Simulation summary

DFT (PBEsol) predicts that HfAuCuIn (F$\bar{4}$3m) has a bulk modulus B of 143 GPa.
an optimally tuned hybrid with spin-orbit coupling gives Y$_2$O$_2$(O$_2$) (C2/m) a calculated E$_{gap}$ of 7.0 eV.
r2SCAN+U+rVV10 predicts that MnCl3 (P-1) has an energy above the ground-state hull of 0.0 meV/atom and a density of 2.89 g cm⁻³.
DFT (PBEsol) gives the point defect V$_{Pt}$[0] (5-fold site) in Y$_2$MnPt$_3$Al$_4$ (P$\bar{4}$m2) (30-atom cell, from the pure elements) (remark: doubtful: it relaxed to a cell whose proportions differ from the given one's by over 8%) a formation energy of 3.0 eV.
r2SCAN meta-GGA predicts that NiRuIr$_2$ (P4/mmm) has a partial DOS of Ni 3d states at E$_F$ per eV and Ni atom of 1.59, a partial DOS of Ru 4d states at E$_F$ per eV and Ru atom of 0.95 and a partial DOS of Ir 5d states at E$_F$ per eV and Ir atom of 0.94.
rev-vdW-DF2 predicts that a tetragonal CsO$_2$(001) slab (17.9 Å film) has a work function of 4.3 eV.
r2SCAN meta-GGA gives BaNi$_2$Zn (Pmma) an unscreened plasma frequency of 3.26 eV, a root-mean-square Fermi velocity of 3.61 ×10⁵ m/s, a resistivity–mean free path product (ρλ) of 18.2 ×10⁻¹⁶ Ω m², a smallest intraband plasma frequency of 2.12 eV, a plasma frequency along the direction where it is highest of 3.78 eV and a ρλ product along the best axis of 13.7 ×10⁻¹⁶ Ω m².
r2SCAN meta-GGA gives CsIn$_5$S$_8$ (C2/m) a highest phonon frequency ω$_{max}$ of 348 cm-1, a highest LO phonon frequency at Γ of 348 cm-1, a phonon band center of 175 cm-1, a Debye temperature from the first moment of the phonon density of states of 336 K, a largest gap in the vibrational density of states (VDOS) of 10 cm-1 and a zero-point energy of 32.5 meV/atom.
r2SCAN meta-GGA gives Hf2Co2Pt (P4/mbm) a product of resistivity and electron mean free path along the least favourable axis of 14.2 ×10⁻¹⁶ Ω m² and a degree of spin polarization of the current of 18 %.
PBEsol+DMFT gives HfZrTiVS$_8$ (P2/m) a largest persistent d-electron local moment in the paramagnet of 0.970 Bohr magnetons, a largest instantaneous d-electron local moment of 1.906 Bohr magnetons and a quasiparticle mass enhancement of 1.813.
r2SCAN meta-GGA predicts that SmBi2O4I (P4/mmm) has a centroid of the Sm-projected phonon DOS of 133 cm-1, a centroid of the Bi-projected phonon DOS of 109 cm-1, a centroid of the O-projected phonon DOS of 376 cm-1 and a centroid of the I-projected phonon DOS of 71 cm-1.
r2SCAN meta-GGA gives Ba5Sn3 (I4/mcm) an ε$_2$ at 0.5 eV excluding the intraband (Drude) term of 6.4, an ε$_2$ at 0.75 eV excluding the intraband (Drude) term of 9.6, an ε$_2$ at 1 eV excluding the intraband (Drude) term of 12, an ε$_2$ at 1.25 eV excluding the intraband (Drude) term of 11, an ε$_2$ at 1.5 eV excluding the intraband (Drude) term of 14 and an ε$_2$ at 2 eV excluding the intraband (Drude) term of 16.
DFT-LDA gives V$_2$ZrS$_5$Te (P3m1) (on the lattice of V2MoS5Te) a DOS within ~0.2 eV of E$_F$ of 0.706 states/eV per atom, a spin polarisation near the Fermi level of -11.97 % and a largest local spin magnetic moment μ$_{spin}$ of 0.597 Bohr magnetons.
r2SCAN+rVV10 predicts that the copper(100)/PtAl(100) interface has an interface separation energy of 3.11 J/m^2, a shortest interfacial contact distance of 2.43 Å and a ΔΦ (Cu relative to PtAl) of 0.154 eV.
r2SCAN+rVV10 shifted to the HSE06 gap gives C$_8$H$_7$O$_9$Tb (P$\bar{1}$) (remark: 4f levels left out) a threshold energy for direct absorption of 1 per micrometer of 6.31 eV, a calculated absorption onset energy minus bandgap of 0.18 eV, a threshold energy for direct absorption of 10 per micrometer of 6.86 eV, an α at 589 nm (direct transitions only) of 0.00 per μm and a η$_{max}$ of an ideal 0.5 μm thick solar cell (direct transitions only) of 0.0 %.
r2SCAN and r2SCAN+rVV10 gives AsS$_2$ (P2$_1$) (remark: signs depend on the cell's orientation) a r22 Pockels coefficient of -3.77 pm/V, a r12 Pockels coefficient of -0.34 pm/V, a r32 Pockels coefficient of -0.33 pm/V, a r43 Pockels coefficient of -0.31 pm/V, a r61 Pockels coefficient of -0.25 pm/V and a r41 Pockels coefficient of 0.08 pm/V.